{"formula": "BaAs", "sg": "Immm, #71", "xc": "r²SCAN+rVV10", "single-crystal elastic constant C44 [GPa]": 20.5, "single-crystal elastic constant C55 [GPa]": 4.9, "single-crystal elastic constant C66 [GPa]": 6.6}